When TaSbO₄ (Pna2₁) is calculated with r2SCAN meta-GGA, the spontaneous polarization is 27.9 μC/cm2, the upper limit of the energy barrier to polarisation reversal is 1.2 meV/atom, the upper bound on the polar well depth is 1.2 meV/atom, the upper limit on the intrinsic ferroelectric switching field E_sw is 0.8 MV/cm and the nonpolar reference energy per atom above the polar state is 1.2 meV/atom.
When BaMnF₄ (Cmc2₁) is calculated with r²SCAN+U, the spontaneous polarization is 13.7 μC/cm2, the upper limit of the energy barrier to polarisation reversal is 31.4 meV/atom, the upper bound on the polar well depth is 31.4 meV/atom, the upper limit on the intrinsic ferroelectric switching field E_sw is 35.9 MV/cm and the nonpolar reference energy per atom above the polar state is 31.4 meV/atom.